Simulation summary

compound  symmetry  functional  remark  result
KMnF3  I4/mcm  r2SCAN+U  -  conventional cell volume 291.8 Å³; number of formula units Z 4; volume per atom 14.59 Å³
Y2Rh2Bi  P4/mbm  DFT (r2SCAN)  -  conventional cell volume 215.5 Å³; number of formula units Z 2
BaSrMg3O5  Imm2  DFT (r2SCAN)  -  conventional cell volume (20 atoms) 272.7 Å³
Ca2PtRhSi2  P2_1/m  MACE-MPA-0 (machine-learned potential)  doubtful: it relaxed to a cell whose proportions differ from the given one's by over 8%  conventional cell volume 242.9 Å³; number of formula units Z 2